First-principles data

We ran DFT-r2SCAN on Y2RuAuGa4 (Amm2) and found that its unscreened plasma energy of free electrons is 3.69 eV, its least unscreened plasma energy over polarisations is 2.89 eV, its lowest plasmon is 14.33 eV, its sunlight absorbed by an opaque piece is 45 %, its daylight through a 10 nm film is 23 % and its width of hyperbolic range is 0.00 eV.
When LaNb2Al4 (I4/mmm, No. 139) is calculated with DFT-r2SCAN, the unscreened plasma energy of free electrons is 3.66 eV, the least unscreened plasma energy over polarisations is 3.33 eV, the lowest plasmon is 15.39 eV, the sunlight absorbed by an opaque piece is 44 %, the daylight through a 10 nm film is 21 % and the width of hyperbolic range is 0.00 eV.
We ran DFT-r2SCAN on Hf3Ti2Ge3 (P63/mcm) and found that its unscreened plasma energy of free electrons is 2.57 eV, its least unscreened plasma energy over polarisations is 2.30 eV, its lowest plasmon is 18.66 eV, its sunlight absorbed by an opaque piece is 48 %, its daylight through a 10 nm film is 18 % and its width of hyperbolic range is 0.00 eV.
When TiPtCuZn (F-43m, No. 216) is calculated with DFT-r2SCAN, the unscreened plasma energy of free electrons is 4.08 eV, the lowest plasmon is 14.21 eV, the plasmonic quality −ε1/ε2 at 633 nm is 0.04, the sunlight absorbed by an opaque piece is 46 %, the daylight through a 10 nm film is 24 % and the mean interband ε2 from 800 to 2500 nm is 23.